Computed values

Cs2Cu2HfSe4 (P1); SCAN+rVV10 (remark: doubtful: it includes the strain energy of another functional's geometry); energy relative to the C222 order with 100% unlike pairs: 112.4 meV/atom